Simulation summary

Calculations on Na2PbCdCl6 (sodium lead cadmium chloride) (R3) (+1% uniaxial strain parallel to [1-100]) with GW (G₀W₀@HSE06) yield a calculated minimum direct band gap of 6.123 eV.

Calculations on the Ca-Pd-Sn-Bi compound Ca2Pd4Sn3Bi (P-4m2) with r2SCAN yield an E_form of -0.64 eV/atom.

With r2SCAN with HSE06 band edges, we obtain for Cr(Mg) in Mg2Mo3O8 (magnesium molybdenum oxide) (P6_3mc) (2b position, (x, y, z) = (1/3, 2/3, 0), growth chemical potentials giving the defect its lowest E_form) (remark: further charges may be stable) an E_f(q = +2, E_F = E_VBM) of -0.31 eV, an E_f(q = +1, E_F = E_VBM) of 0.45 eV, an E_f(q = 0, E_F = E_VBM) of 1.72 eV and an E_f(q = -1, E_F = E_VBM) of 3.72 eV.

Calculations on the Ti-Mo compound Ti3Mo4 (R3m) with PBEsol yield an E_form of -0.12 eV/atom.

Calculations on hexagonal GaN(10-10) on top of AlF3(01-12) with r2SCAN+rVV10 with HSE06 band edges yield a valence-band edge of GaN above that of AlF3 of 5.26 eV and a conduction-band edge of GaN above that of AlF3 of -2.29 eV.

Calculations on Pt2VS6 (platinum vanadium sulfide) (P-1) with r2SCAN+rVV10 yield a √⟨u_a²⟩ of Pt at 298 K of 0.105 Å, a square root of the b-axis mean-square displacement of Pt at 298 K of 0.068 Å, a Pt c-axis RMS displacement at 298 K of 0.072 Å, a √⟨u_a²⟩ of V at 298 K of 0.122 Å, a square root of the b-axis mean-square displacement of V at 298 K of 0.115 Å and a V c-axis RMS displacement at 298 K of 0.084 Å.

With r2SCAN, we obtain for Ca2Pt3Si (calcium platinum silicide) (R-3m) a phonon cutoff energy of 39 meV.

Calculations on Ra2CrNbO6 (radium chromium niobium oxide) (Fm-3m) with r2SCAN+U yield an atomic volume of 13.6 Å^3/atom.

Calculations on RbSrRhF6 (P312) with PBEsol yield a G_VRH of 18.10 GPa, a polycrystalline Young's modulus (Hill) of 48.79 GPa, a C11 of 81.60 GPa, a C12 of 52.19 GPa and a C13 of 42.68 GPa.

With r2SCAN, we obtain for Sc6SbAs2Se3 (C2/m) an E_form of -1.67 eV/atom.

With r2SCAN, we obtain for the Ca-Ir-Pt-Sn compound Ca2IrPt3Sn4 (P-4m2) an Ir 5d orbital occupancy per atom of 8.2, an occupied Ir 5d band centre relative to E_F of -2.72 eV, a Pt 5d orbital occupancy per atom of 9.1, an occupied Pt 5d band centre relative to E_F of -3.73 eV, a Sn 5s orbital occupancy per atom of 1.5 and an occupied Sn 5s band centre relative to E_F of -8.08 eV.

With r2SCAN+rVV10 shifted to the HSE06 gap, we obtain for Y7CoCl12 (yttrium cobalt chloride) (R-3) a real part of the refractive index at 589 nm with the electric field perpendicular to c of 1.62 and a n (E ∥ c, λ = 589 nm) of 1.93.

With r2SCAN, we obtain for SrCa2F6 (strontium calcium fluoride) (I4/mmm) (temp. 300 K) a lattice thermal conductivity of 5.7 W/mK, an isotopically pure lattice thermal conductivity of 5.7 W/mK, a κ_L at 100 nm grain size of 4.4 W/mK, a lattice thermal diffusivity (D_lat) of 2.2 mm²/s, a heat capacity at constant volume (C_v) of 2.56 MJ/(m³ K) and a C_v-weighted anharmonic phonon linewidth as % of frequency of 3.0.

With r2SCAN, we obtain for the Mg-Zn-Al compound Mg2ZnAl3 (R-3m) a G-modulus of 27 GPa and a Young's modulus (Y) of 71 GPa.

With r2SCAN, we obtain for the Sr-Au-Sn compound SrAu2Sn3 (C2/m) an E_form of -0.42 eV/atom.

With SCAN+rVV10, we obtain for neutral V(Cu) in Au-Cu-Sn compound Au2CuSn3 (P312) (relative to the pure elements, supercell of 36 atoms) (remark: doubtful: it includes the strain energy of another functional's geometry) a defect formation enthalpy ΔH_f of 0.24 eV.

With HSE06+BSE, we obtain for KAg2InCl6 (potassium silver indium chloride) (R-3) a binding energy of the lowest Q = 0 exciton of 1.122 eV and an index of refraction at 589 nm (excitons included) of 1.846.

Calculations on WAl6Ge (tungsten aluminum germanide) (Pm-3) with r2SCAN yield a K_0 of 125 GPa.

With r2SCAN, we obtain for ordered Mg0.2Zn0.4Hg0.4Te (Cm) a CBM effective mass of 0.09 mₑ.

With r2SCAN+U, we obtain for Ca2MnWO6 (R3) an upper limit of the phonon spectrum of 807 cm^-1, a highest LO phonon frequency at Γ of 807 cm^-1, a first moment of the normalized phonon density of states of 334 cm^-1, a θ_D (from mean phonon frequency) of 641 K, a max. phononic bandgap width of 72 cm^-1 and a ZPE of 62.2 meV per atom.

With HSE06+D3, we obtain for InNHF (P2_12_12_1) an E_form of -1.08 eV/atom.

With HSE06, we obtain for Ce4WO10 (cerium tungsten oxide) (I4/m) a highest W on-site moment magnitude within atom-centered spheres of 1.10 Bohr magnetons.

Calculations on NbWO4 (niobium tungsten oxide) (P-1) with r2SCAN yield a density ρ of 8.25 g/cm^3, an energy above the convex hull of competing phases of 64 meV per atom, a cohesive energy of the solid of 6.71 eV/atom and an electronic density of states at the Fermi level N(E_F) of 0.37 per eV per atom.

Calculations on TiTe4 (titanium telluride) (P4/mcc) with r2SCAN yield an Eliashberg coupling constant λ of 0.28, a percentage of the electron-phonon coupling constant λ from the three lowest branches of 28 %, a superconducting transition temperature of 0.00 K, a T_c (anisotropic) of 0.00 K, a phonon-enhanced Sommerfeld coefficient of 4.7 mJ/(K² mol of formula units) and a N(E_F) for both spins of 0.31 per eV per atom.